Ti6CrIr5 [#65] by GGA-PBEsol → D(E) averaged from about 0.4 eV below to about 0.4 eV above EF 0.812 states/eV per atom
Sn4Zn2S3Se3 [C2/m] by GGA-PBEsol → D(E) averaged from about 0.4 eV below to about 0.4 eV above EF 0.148 states/eV per atom